Simulation summary

Within r2SCAN meta-GGA, Eu2O7Si2 [P21/c, monoclinic] is found to have a magnetic moment of 12.00 μB per formula unit. AsNi5V [P4/mmm, tetragonal] was studied in HSE06 hybrid DFT (remark: another spin order may be lower), where its net magnetic moment equals 2.02 μB/formula unit. Within HSE06 hybrid DFT, AgAsNa2 [Cmcm, orthorhombic] is found to have a net magnetic moment per f.u. of 0.00 μ_B. AsBrCa2 [R-3m, rhombohedral] was studied in HSE06+D3, where its total magnetization equals 0.00 μB per formula unit. Within r2SCAN meta-GGA, KSnN [P63mc] is found to have a net magnetic moment per f.u. of 0.00 μ_B. Within r2SCAN meta-GGA, AlCe3 [P63/mmc, hexagonal] is found to have a total magnetic moment of 0.00 μB/formula unit. Fe3Pd2Rh3 [Immm, orthorhombic] was studied in r2SCAN meta-GGA, where its total magnetization equals 14.1 μB per formula unit. BiInTi4 [Cmmm, orthorhombic] was studied in r2SCAN meta-GGA, where its magnetic moment equals 0.00 μB/formula unit. Ca2I2SnTe2 [R-3m, rhombohedral] was studied in DFT (PBE), where its magnetic moment per formula unit equals 0.00 μB. In3Ti2 [P4/m, tetragonal] was studied in DFT (PBEsol), where its net magnetic moment equals 0.00 μB/formula unit. Within r2SCAN meta-GGA, Al3Cu2Ni8Ta2Zn5 [P-6m2, hexagonal] is found to have a magnetic moment of 0.00 μB/formula unit. BaGaZn [P-6m2, hexagonal] was studied in r²SCAN+rVV10 (remark: the magnetic order is undecided), where its magnetic moment per formula unit equals 0.23 μB. CaAu4Al8 [I4/mmm] was studied in r2SCAN meta-GGA, where its total magnetic moment equals 0.00 μB per formula unit. Within HSE06 hybrid DFT, O4VW [P2/m, monoclinic] is found to have a total magnetic moment of 0.00 μB per formula unit. Within r2SCAN meta-GGA, Co3Cu4 [I4/mmm, tetragonal] (remark: the magnetic order is undecided) is found to have a total spin moment of 0.00 μB per formula unit. BaF2 [P63mc] was studied in DFT (PBE), where its magnetic moment equals 0.00 μB per formula unit.